Computed values

We ran r2SCAN on HfTiSi4 (space group Amm2) and found that its C44 is 118 GPa, its C55 is 122 GPa and its C66 is 136 GPa. We ran r2SCAN on Fe$_3$Ni$_5$ (space group Cmmm) and found that its C11 is 296 GPa, its C12 is 155 GPa, its C13 is 165 GPa, its C22 is 270 GPa, its C23 is 173 GPa and its C33 is 263 GPa. When rhombohedral boron nitride is calculated with r²SCAN+rVV10 and r²SCAN, the C11 is 934 GPa, the C12 is 204 GPa, the C13 is -0.7 GPa, the C33 is 38.0 GPa, the C44 is 6.4 GPa and the C14 is 4.0 GPa. We ran r2SCAN on Y2NpN4 (space group Pbam) and found that its C44 is 115 GPa, its C55 is 51.9 GPa and its C66 is 92.3 GPa. When ordered Cd$_{0.2}$Zn$_{0.8}$Te$_{0.8}$S$_{0.2}$ (space group Imm2) is calculated with r²SCAN+rVV10, the C44 is 32.7 GPa, the C55 is 31.4 GPa and the C66 is 14.6 GPa. We ran r2SCAN on LaY$_2$GaN (space group P4/mmm) and found that its C11 is 175 GPa, its C12 is 52.0 GPa, its C13 is 34.2 GPa, its C33 is 174 GPa, its C44 is 44.6 GPa and its C66 is 71.3 GPa. When Nb$_3$Au$_2$ (space group I4/mmm) is calculated with r2SCAN, the C11 is 278 GPa, the C12 is 125 GPa, the C13 is 146 GPa, the C33 is 302 GPa, the C44 is 80.2 GPa and the C66 is 4.6 GPa. When Y$_2$Rh$_2$Sn (space group C2/c) is calculated with r2SCAN, the C46 is 5.3 GPa. When MnGe2F6 (space group C2/c) is calculated with r²SCAN+U+rVV10 (remark: elastically unstable), the C44 is 11.6 GPa, the C55 is 9.7 GPa, the C66 is -4.6 GPa, the C15 is -5.9 GPa, the C25 is -0.3 GPa and the C35 is -5.4 GPa. We ran r2SCAN on Ca$_2$MgPt$_2$Al$_3$ (space group Cm) and found that its C44 is 66.6 GPa, its C55 is 29.3 GPa, its C66 is 34.4 GPa, its C15 is -1.4 GPa, its C25 is 0.9 GPa and its C35 is 0.1 GPa. When Ta$_6$FeAl (space group Pm$\bar{3}$) is calculated with r2SCAN, the C11 is 372 GPa, the C12 is 96.6 GPa and the C44 is 74.7 GPa. When RbPt$_2$Se$_3$ (space group R$\bar{3}$m) is calculated with r²SCAN+rVV10, the C11 is 85.5 GPa, the C12 is 30.7 GPa, the C13 is 18.4 GPa, the C33 is 33.7 GPa, the C44 is 10.7 GPa and the C14 is -2.4 GPa. When Zr(NH$_3$)F$_4$ (space group P$\bar{1}$) is calculated with r²SCAN+rVV10, the C11 is 68.5 GPa, the C12 is 27.9 GPa, the C13 is 23.9 GPa, the C22 is 97.4 GPa, the C23 is 22.6 GPa and the C33 is 65.8 GPa. When KMo$_2$O$_2$Cl$_7$ (space group C2/c) is calculated with r²SCAN+U+rVV10, the C11 is 25.5 GPa, the C12 is 8.2 GPa, the C13 is 11.2 GPa, the C22 is 20.4 GPa, the C23 is 12.5 GPa and the C33 is 19.5 GPa. We ran r²SCAN+rVV10 on dibenzotetrathiafulvalene (space group Cc) and found that its C46 is -0.2 GPa. When SmRuSi (space group P4/nmm) is calculated with r2SCAN, the C11 is 209 GPa, the C12 is 70.6 GPa, the C13 is 61.6 GPa, the C33 is 111 GPa, the C44 is 36.6 GPa and the C66 is 107 GPa. When CsGd$_2$Ag$_3$Se$_5$ (space group Cmcm) is calculated with r²SCAN+rVV10, the C44 is 23.6 GPa, the C55 is 22.5 GPa and the C66 is 17.0 GPa. When Mn$_6$Ga$_2$CN (space group Fm$\bar{3}$m) is calculated with r2SCAN, the C11 is 246 GPa, the C12 is 60.8 GPa and the C44 is 67.9 GPa. We ran r2SCAN on bismuth dioxide (space group Pmc2$_1$) and found that its C44 is 7.8 GPa, its C55 is 25.1 GPa and its C66 is 19.6 GPa. When Ba$_2$Zn(PO$_4$)$_2$ (space group C2/m) is calculated with r2SCAN, the C46 is -2.0 GPa. We ran r2SCAN on CaAuInAl (space group Amm2) and found that its C11 is 110 GPa, its C12 is 64.1 GPa, its C13 is 32.0 GPa, its C22 is 131 GPa, its C23 is 46.8 GPa and its C33 is 114 GPa. When sodium tantalum chloride (space group P2$_1$/c) is calculated with r²SCAN+rVV10, the C46 is 0.4 GPa. We ran r2SCAN on SrGe2O3S2 (space group P21/c) and found that its C44 is 35.6 GPa, its C55 is 19.6 GPa, its C66 is 21.8 GPa, its C15 is 8.4 GPa, its C25 is 3.5 GPa and its C35 is 9.2 GPa. When Ca2AuN (space group Cmcm) is calculated with r2SCAN, the C11 is 120 GPa, the C12 is 34.3 GPa, the C13 is 31.7 GPa, the C22 is 112 GPa, the C23 is 47.9 GPa and the C33 is 129 GPa.